DFT results

| crystal | space group | functional | result |
|---|---|---|---|
| SrPd6As4 | P-6m2 | r2SCAN | N_4d(EF) of Sr in states/(eV·Sr atom) 0.34; N_4d(EF) of Pd in states/(eV·Pd atom) 0.41; N_4s(EF) of As in states/(eV·As atom) 0.087; N_4p(EF) of As in states/(eV·As atom) 0.57 |
| tetragonal Zr₂TaAl | P4/mmm | r2SCAN | N_4d(EF) of Zr in states/(eV·Zr atom) 0.85; N_5d(EF) of Ta in states/(eV·Ta atom) 1.51; N_3p(EF) of Al in states/(eV·Al atom) 0.55 |
| orthorhombic Sc₃PdGa | Cmcm | r2SCAN | N_3d(EF) of Sc in states/(eV·Sc atom) 0.56; N_4d(EF) of Pd in states/(eV·Pd atom) 0.27; N_4s(EF) of Ga in states/(eV·Ga atom) 0.016; N_4p(EF) of Ga in states/(eV·Ga atom) 0.40 |
| orthorhombic Y₆Ag₂Zn | Immm | r2SCAN | N_4d(EF) of Y in states/(eV·Y atom) 1.09; N_4d(EF) of Ag in states/(eV·Ag atom) 0.060; N_3d(EF) of Zn in states/(eV·Zn atom) 0.016 |
| Rb4NaCe3Se8 | R-3m | r2SCAN+rVV10 | N_5d(EF) of Ce in states/(eV·Ce atom) 0.005; N_4f(EF) of Ce in states/(eV·Ce atom) 4.91; N_4p(EF) of Se in states/(eV·Se atom) 0.004 |
| orthorhombic Mg₂Rh₃Sn | Cmmm | r2SCAN | N_4d(EF) of Rh in states/(eV·Rh atom) 0.36; N_5s(EF) of Sn in states/(eV·Sn atom) 0.024; N_5p(EF) of Sn in states/(eV·Sn atom) 0.14 |
| La4CSeS2 | P2/m | r2SCAN+rVV10 | N_5d(EF) of La in states/(eV·La atom) 0.49; N_4f(EF) of La in states/(eV·La atom) 0.076; N_2p(EF) of C in states/(eV·C atom) 0.10; N_4p(EF) of Se in states/(eV·Se atom) 0.049; N_3p(EF) of S in states/(eV·S atom) 0.052 |
| monoclinic Ca₂Rh₃Al₉ | C2/c | r2SCAN | N_3d(EF) of Ca in states/(eV·Ca atom) 0.45; N_4d(EF) of Rh in states/(eV·Rh atom) 0.32; N_3p(EF) of Al in states/(eV·Al atom) 0.30 |
| monoclinic TiAu₆Al | C2/m | r2SCAN | N_3d(EF) of Ti in states/(eV·Ti atom) 1.21; N_5d(EF) of Au in states/(eV·Au atom) 0.067; N_3p(EF) of Al in states/(eV·Al atom) 0.23 |
| La2Cr2Si2N | C2/m | r2SCAN | N_5d(EF) of La in states/(eV·La atom) 0.15; N_4f(EF) of La in states/(eV·La atom) 0.031; N_3d(EF) of Cr in states/(eV·Cr atom) 0.32; N_3p(EF) of Si in states/(eV·Si atom) 0.13; N_2p(EF) of N in states/(eV·N atom) 0.059 |
| ScFeB4 | Pbam | r2SCAN | N_3d(EF) of Sc in states/(eV·Sc atom) 0.24; N_3d(EF) of Fe in states/(eV·Fe atom) 0.86; N_2p(EF) of B in states/(eV·B atom) 0.087 |
| monoclinic Ba₈RhPtAg₂ | P2/m | r2SCAN | N_5d(EF) of Ba in states/(eV·Ba atom) 0.47; N_4d(EF) of Rh in states/(eV·Rh atom) 0.10; N_5d(EF) of Pt in states/(eV·Pt atom) 0.042; N_4d(EF) of Ag in states/(eV·Ag atom) 0.011 |
| monoclinic Cu₂Zn₆Al | C2/m | r2SCAN | N_3d(EF) of Cu in states/(eV·Cu atom) 0.088; N_3d(EF) of Zn in states/(eV·Zn atom) 0.009; N_3p(EF) of Al in states/(eV·Al atom) 0.27 |
| Ti4ZnGa11 | P4mm | r2SCAN | N_3d(EF) of Ti in states/(eV·Ti atom) 0.70; N_3d(EF) of Zn in states/(eV·Zn atom) 0.011; N_4s(EF) of Ga in states/(eV·Ga atom) 0.021; N_4p(EF) of Ga in states/(eV·Ga atom) 0.092 |
| tetragonal Pd₉PtSn₂ | P4/mmm | r2SCAN | N_4d(EF) of Pd in states/(eV·Pd atom) 0.57; N_5d(EF) of Pt in states/(eV·Pt atom) 0.88; N_5s(EF) of Sn in states/(eV·Sn atom) 0.075; N_5p(EF) of Sn in states/(eV·Sn atom) 0.26 |
| orthorhombic La₆MgZn₅ | Immm | r2SCAN | N_5d(EF) of La in states/(eV·La atom) 1.49; N_4f(EF) of La in states/(eV·La atom) 0.14; N_3d(EF) of Zn in states/(eV·Zn atom) 0.019 |